First-principles data

tetragonal Al3Pt2Rh in No. 123 | r2SCAN | nearest neighbours (Rh–Al): 2.58 Å | nearest neighbours (Pt–Al): 2.66 Å
Fr2TlCl3 in R-3c | r2SCAN+rVV10 | nearest neighbours (Tl–Cl): 3.30 Å | nearest neighbours (Fr–Cl): 3.40 Å
triclinic TlGeBrF6 in No. 1 | r2SCAN | nearest neighbours (Ge–F): 1.73 Å | nearest neighbours (Tl–F): 2.26 Å | nearest neighbours (Tl–Br): 2.63 Å
triclinic C11H10MoNO4Pt in No. 2 | r2SCAN+rVV10 | nearest neighbours (H–C): 1.08 Å | nearest neighbours (C–O): 1.15 Å | nearest neighbours (N–C): 1.34 Å | nearest neighbours (Pt–C): 1.85 Å | nearest neighbours (Mo–C): 1.99 Å